crystal	space group	case	functional	result
CaF2	Fm-3m	Na on Ca's site next to O on F's site	HSE06 hybrid DFT	binding energy (positive if they attract) (Na_Ca(-1) + O_F(0) → Na_Ca–O_F(-1)) 0.11 eV; binding energy (positive if they attract) (Na_Ca(-1) + O_F(-1) → Na_Ca–O_F(-2)) -0.95 eV
β-Ga₂O₃	C2/m, #12	Cl–Zr complex (Cl_{O}–Zr_{Ga})	HSE06 hybrid DFT	binding energy (positive if they attract) (Fermi level at the host's own trapped hole's level) -0.80 eV; binding energy (positive if they attract) (Fermi level at mid-gap) -0.80 eV; binding energy (positive if they attract) (Fermi level at the conduction band's bottom) -0.80 eV; binding energy (positive if they attract) (between neutral defects) -0.80 eV